Calculated properties

Compound; Symmetry; Theory; Remark; Result
rhombohedral nickel beryllium boride (NiBe8B); R3m; r2SCAN; -; cell volume V (hexagonal axes, Z = 3) 233.7 Å³
monoclinic Bi5 Ge3 Te24 Y8; Cm; r2SCAN+rVV10; -; cell volume V (Z = 2) 2677 Å³
monoclinic Cd1 O8 P2 Ti1; C2/m; r2SCAN; -; cell volume V (Z = 2) 290.4 Å³
pseudo-hollandite TlCr5Se8; -; r2SCAN+D3; D3 may have made this false; "cell volume V 596.1 Å³; number of atoms in the cell 28; volume per atom 21.29 Å³"
hexagonal tin telluride (SnTe); P63/mmc; HSE06; -; cell volume V (Z = 2) 131.1 Å³
orthorhombic F4 Ge3 Sb4 Zn3; Imm2; PBE; -; cell volume V (Z = 2) 608.9 Å³
KGeF2Cl; P21/m; HSE06; -; "cell volume V 237.9 Å³; number of formula units Z 2; volume per atom 23.79 Å³"
Rb4SeS; P4/mmm; r2SCAN+rVV10; -; "cell volume V 241.2 Å³; number of formula units Z 1"
orthorhombic lithium antimonide (Li3Sb); Immm; SevenNet-l3i5+D3(BJ) (machine-learned potential); -; "cell volume V 129.9 Å³; number of atoms in the cell 8"
tetragonal intermetallic Ba2Sc8Ir5Cu3; I4/mmm; r2SCAN; -; cell volume V (36 atoms) 761.0 Å³
MgPd9Sn2; P4/mmm; r2SCAN; -; "cell volume V 189.1 Å³; number of atoms in the cell 12"
D024 TiPd3; P63/mmc; PET-OMat-S (machine-learned potential); -; cell volume V (Z = 4) 241.6 Å³
orthorhombic strontium niobium sulfide (Sr2Nb2S7); Cmc21; r2SCAN; -; cell volume V (44 atoms) 1068 Å³
monoclinic C1 N2 Nb1 Ta2; Cm; PBEsol; -; "cell volume V 129.9 Å³; number of atoms in the cell 12"
tetragonal magnesium iron oxide (MgFe2O4); I41/amd; PET-OMat-S (machine-learned potential); doubtful; cell volume V (Z = 4) 311.9 Å³
hexagonal copper gallium selenide (CuGaSe2); P63/mmc; PBE+U; -; cell volume V (8 atoms) 189.8 Å³